DFT results

When KTa2Se4 [Imm2] is calculated with r2SCAN with spin-orbit coupling, the r2SCAN average energy separation of spin-split bands at the Fermi level is 155 meV.